We ran r2SCAN+rVV10 on a film of D03 Fe$_{3}$Si (110) on cubic AlAs (110) and found that its shortest interatomic distance across the interface is 2.40 Å and its interfacial dipole is 0.56 eV.
We ran r2SCAN+rVV10 on Fm-3m Pt(111) on Fm-3m ZrO2(111) and found that its shortest interatomic distance across the interface is 2.15 Å and its interfacial dipole is 0.548 eV.
We ran r2SCAN+rVV10 on a film of tetragonal V$_{3}$B$_{2}$ (100) on monoclinic LaTaO$_{4}$ (100), fit 2 and found that its shortest interatomic distance across the interface is 1.92 Å and its interfacial dipole is 1.07 eV.
When a film of tetragonal NbP (001) on scheelite-type ZrGeO$_{4}$ (001) is calculated with r2SCAN+rVV10, the shortest interatomic distance across the interface is 2.10 Å.
We ran r2SCAN+rVV10 on a film of cubic YH$_{2}$ (111) on cubic Rb$_{2}$O (111) and found that its shortest interatomic distance across the interface is 2.87 Å and its interfacial dipole is 1.38 eV.
We ran r2SCAN+rVV10 on Fm-3m YB12(111) on Pm-3m LaB6(111) and found that its shortest interatomic distance across the interface is 1.69 Å.
When a film of SiO$_{2}$ (100) [P4$_{1}$2$_{1}$2] on monoclinic BiSe$_{2}$ (100) is calculated with r2SCAN+rVV10, the shortest interatomic distance across the interface is 1.88 Å.
We ran r2SCAN+rVV10 on a film of trigonal Ta$_{2}$C (01$\bar{1}$1) on tetragonal ZnF$_{2}$ (101) and found that its shortest interatomic distance across the interface is 2.02 Å and its interfacial dipole is -0.88 eV.
When a film of orthorhombic Pt$_{2}$Ge$_{3}$ (100) on rhombohedral Tl$_{2}$O (0001) is calculated with r2SCAN+rVV10, the shortest interatomic distance across the interface is 2.82 Å and the interfacial dipole is 0.80 eV.
We ran r2SCAN+rVV10 on a film of hexagonal Be (0001) on cubic GaAs (110) and found that its shortest interatomic distance across the interface is 2.37 Å and its interfacial dipole is 1.21 eV.
When a film of antifluorite Rh$_{2}$P (100) on monoclinic Ba$_{2}$Bi$_{2}$O$_{5}$ (100) is calculated with r2SCAN+rVV10, the shortest interatomic distance across the interface is 2.03 Å and the interfacial dipole is 1.39 eV.
We ran r2SCAN+rVV10 on a film of L12 VRh$_{3}$ (111) on hexagonal MoS$_{2}$ (0001) and found that its shortest interatomic distance across the interface is 2.31 Å and its interfacial dipole is 0.175 eV.